{"compound": "FeCo2Ir2", "space_group": "P63/mmc", "system": "double counting: fixed, kelvin: 600", "method": "PBEsol+DMFT at 600 K with a fixed double counting, paramagnetic", "paramagnet's gap by DMFT [eV]": 0.0, "mass enhancement by DMFT": 2.2, "electronic heat capacity coefficient γ by DMFT, per formula unit [mJ/(mol K²)]": 47.1, "paramagnet's largest lasting local moment along one axis by DMFT [μB]": 1.3, "largest instantaneous local moment along one axis by DMFT [μB]": 2.26}
{"compound": "MgThN2", "space_group": "P3m1", "method": "r2SCAN+rVV10", "energy of formation [eV/atom]": -1.4}